First-principles data

formula; symmetry; system; method; remark; result
orthorhombic Fe1 Ni4 Pt1; Pmmm; -; DFT (PBEsol); -; mean atomic volume 11.4 Å^3/atom
trigonal Er1 Lu2 N3; P-3m1; -; r2SCAN meta-GGA; -; "in-plane (ab) hole effective mass 0.46 m_0; m_h* (∥ c) 0.47 m_0"
monoclinic Cl8 Sr2 Tl1 Y1; P2/m; -; r2SCAN+rVV10 shifted to the HSE06 gap; -; "refractive index n for 589 nm light polarised at 39° to the c axis 1.74; refractive index at 589 nm in a direction 40° from the a axis 1.75; n (E ∥ b, λ = 589 nm) 1.78"
PBr7; Pnma; (011) surface, ending in half a plane of Br over Br, Br, 2 Br and Br, from the bulk band edges; HSE06 hybrid DFT; -; VBM depth below vacuum 7.42 eV
amorphous O-Si (33.3 at.% Si, balance O); -; Co_Si, averaged over sites; HSE06 hybrid DFT; "this method failed its lab check; a learned potential made the glass; HSE06 spreads holes too much in silica"; effective correlation energy U_eff at q = -1 2.99 eV
monoclinic Ge2 Os1; C2/m; -; BEEF-vdW, with its ensemble's spread; -; ΔH_f -0.02 eV atom⁻¹
tetragonal Ga2 Pd2 Y1; I4/mmm; -; r2SCAN meta-GGA; -; bulk modulus K 109 GPa
monoclinic Cd1 Cs1 Sc1 Se3; P2_1/m; -; r2SCAN+rVV10; -; "electron mass parallel to the b-axis 0.43 m_0; effective mass m_n* for electrons 7° away from the a axis 1.9 m_0; electron effective mass along a direction 7° from the reciprocal axis c* 11 m_0"
monoclinic As4 Co3 Ni1; Pm; -; r2SCAN + spin-orbit coupling; -; "magnetic hardness parameter 2.16; theoretical limit of the magnetic energy product (BH)_max 9 kJ/m³; μ₀M_spin 0.21 T"
monoclinic B3 Ca4 O10 Sm1; Cm; -; r2SCAN meta-GGA; -; "nearest-neighbour B–O distance 1.37 Å; nearest-neighbour Sm–O distance 2.26 Å; nearest-neighbour Ca–O distance 2.31 Å"
monoclinic Br2 Ce1 Cl1; P2_1/m; -; r2SCAN+U; -; effective mass of holes in the b direction 12 m_0
tetragonal Ge1 N4 Si1 Zn2; I-4; T = 600 K; r2SCAN meta-GGA; -; "κ_L 22 W m-1 K-1; isotopically pure κ_ph 23 W m-1 K-1; lattice thermal conductivity of a polycrystal with 100 nm grains 9.4 W m-1 K-1; lattice thermal diffusivity 6.6 mm²/s; C_V 3.41 MJ/(m³ K); heat-capacity-weighted mean anharmonic linewidth relative to frequency (%) 1.3"
trigonal Al1 As1 S1 Si1; P3m1; under biaxial strain of +1% in the (0001) plane; r2SCAN+D3(BJ); -; "lowest photon energy hν with α ≥ 10 μm⁻¹ 2.800 eV; R(589 nm) 27.17 %; RI at 589 nm 3.177; k (589 nm) 0.006; RI at 193 nm 2.561; k (193 nm) 2.128"
orthorhombic At2 Li5 N1; Immm; -; r2SCAN meta-GGA; -; ΔH_f -0.83 eV atom⁻¹
hexagonal B2 Nb3 S1; P6_3/mmc; -; r2SCAN meta-GGA; -; resistivity–mean free path product along the worst axis 15.6 ×10⁻¹⁶ Ω m²
Cd2SbAs; P21/c; (101) surface; r2SCAN+rVV10; perhaps lowered by a distortion; surface energy γ 0.57 J/m²
Ga2Al3N5; Imm2; -; DFT (PBEsol); -; n_∞ (orientational average) 2.250
hexagonal Ir3 Pt1 Sb4; P6_3/mmc; -; r2SCAN meta-GGA; -; "shear modulus 56 GPa; modulus of elasticity 152 GPa"
orthorhombic Cu1 Ga1 Ni1 Pt1; Pmmm; -; PBEsol + spin-orbit coupling; -; ħω_max 32 meV
Sr2SiS4; Pnma; -; r2SCAN meta-GGA; -; mean atomic volume 24.4 Å^3/atom
monoclinic Na1 O6 Os1 Sr2; P2_1/c; -; HSE06 hybrid DFT; -; calculated minimum direct band gap 1.20 eV
Rb2Ti4O9; C2/m; -; r2SCAN meta-GGA; without LO-TO splitting; top zone-centre optical mode 914 cm^-1
Lu on top of 4H-SiC(000-1); -; -; r2SCAN with HSE06 band edges; this method failed its lab check; "φ_Bn 1.44 eV; φ_Bp 1.69 eV"
monoclinic Ca1 Cl4 In2; C2/m; -; r2SCAN+rVV10; -; CBM effective mass 0.63 m_0